DFT results

CaNb2O4 [Pbcm] by r2SCAN -> strength of the strongest infrared line 613 km/mol per formula unit, strength per volume of all the infrared lines 36.94 km/mol per Å³, share of the strongest infrared line in the strength of all 19 %, highest vibration at Γ, without the longitudinal shift 708 cm⁻¹